Simulation summary

At the a model fitted to full electron-phonon transport (PBEsol, on bands fitted to HSE06's, with spin-orbit coupling) level, cubic Cd4OS3 in P-43m, #215 shows an optimal orientation-averaged p-type S²σ from a model fitted to full e-ph matrix elements of 12 μW/(cm K²).